We ran r2SCAN on ordered K$_{0.5}$Na$_{0.5}$MnP (P4/nmm) and found that its conventional cell volume (12 atoms) is 249.4 Å³ and its volume per atom is 20.78 Å³. We ran MACE-MPA-0 (machine-learned potential) on Mn$_{3}$Sn (P4mm) (remark: doubtful) and found that its conventional cell volume (4 atoms) is 58.70 Å³.